First-principles data

## Li<sub>2</sub>CrOCl<sub>5</sub> (space group Cm)
PET-OMat-S (machine-learned potential) results
unit cell volume: 416.5 Å³
number of atoms in the cell: 18

## BaPt (space group Fm-3m)
DFT-PBE results
unit cell volume (Z = 4): 266.5 Å³

## Tl<sub>18</sub>VO<sub>4</sub>(PO<sub>4</sub>)<sub>5</sub> (space group P3)
r2SCAN+rVV10 results
unit cell volume: 899.5 Å³
number of atoms in the cell: 48
volume per atom: 18.74 Å³

## Fe4Pd2AlBi (space group R3m)
revPBE results
unit cell volume (hexagonal axes, Z = 3): 369.8 Å³

## InSiTe<sub>3</sub> (space group R-3)
rev-vdW-DF2 results
unit cell volume (hexagonal axes, 30 atoms): 936.9 Å³
volume per atom: 31.23 Å³

## CdLaPd2 (space group R-3m)
DFT-PBEsol results
unit cell volume (hexagonal axes): 255.9 Å³
number of formula units Z: 3

## LuNiSn<sub>4</sub> (space group Cmmm)
DFT-r2SCAN results
unit cell volume: 542.6 Å³
number of formula units Z: 4
volume per atom: 22.61 Å³

## Cs<sub>2</sub>FeCl<sub>6</sub> (space group Fm-3m)
r2SCAN+U+rVV10 results
unit cell volume: 1018 Å³
number of formula units Z: 4